According to DFT-LDA, Sr3Ca in P63/mmc, No. 194 has a unit cell volume of 352.9 Å³, a number of atoms in the cell of 8 and a volume per atom of 44.11 Å³.